[DFT-r2SCAN] orthorhombic Sr3In9Sn2 (Immm): ρλ figure of merit along the worst transport axis = 23.8 ×10⁻¹⁶ Ω m²
[DFT-r2SCAN] tetragonal NbNi14Al (P4/mmm): ρλ figure of merit along the worst transport axis = 18.6 ×10⁻¹⁶ Ω m², transport spin polarization = 47 %
[DFT-r2SCAN] monoclinic La7RhPt4 (Cm): ρλ figure of merit along the worst transport axis = 33.6 ×10⁻¹⁶ Ω m²
[DFT-r2SCAN] rhombohedral YMgPt4Al2 (R-3m): ρλ figure of merit along the worst transport axis = 26.6 ×10⁻¹⁶ Ω m²
[DFT-r2SCAN] tetragonal Mg4ZrZn5 (P4/mmm): ρλ figure of merit along the worst transport axis = 21.1 ×10⁻¹⁶ Ω m²
[DFT-r2SCAN] orthorhombic Y2Zn3 (Immm): ρλ figure of merit along the worst transport axis = 23.9 ×10⁻¹⁶ Ω m²
[DFT-r2SCAN] rhombohedral CaCu5In (R-3m): ρλ figure of merit along the worst transport axis = 17.6 ×10⁻¹⁶ Ω m²
[DFT-r2SCAN] hexagonal Ba3Ga5 (P6_3/mmc): ρλ figure of merit along the worst transport axis = 43.0 ×10⁻¹⁶ Ω m²
[DFT-r2SCAN] TiCrGaC (P-6m2): ρλ figure of merit along the worst transport axis = 78.9 ×10⁻¹⁶ Ω m², transport spin polarization = -53 %
[DFT-r2SCAN] ScPSe (P4/nmm): ρλ figure of merit along the worst transport axis = 99.3 ×10⁻¹⁶ Ω m²
[DFT-r2SCAN] CsIrWO6 (Imma): ρλ figure of merit along the worst transport axis = 172 ×10⁻¹⁶ Ω m²
[DFT-r2SCAN] Sc3Au4Ge2Si2 (Immm): ρλ figure of merit along the worst transport axis = 67.8 ×10⁻¹⁶ Ω m²
[DFT-r2SCAN] trigonal Mn4Ga2CN (P-3m1): ρλ figure of merit along the worst transport axis = 158 ×10⁻¹⁶ Ω m²
[DFT-r2SCAN] tetragonal HfZrZnAl (I-4m2): ρλ figure of merit along the worst transport axis = 24.9 ×10⁻¹⁶ Ω m²
[DFT-r2SCAN] monoclinic La2IrZn3 (Cm): ρλ figure of merit along the worst transport axis = 25.9 ×10⁻¹⁶ Ω m²
[DFT-r2SCAN] trigonal TiVC (P3m1): ρλ figure of merit along the worst transport axis = 17.6 ×10⁻¹⁶ Ω m², transport spin polarization = -41 %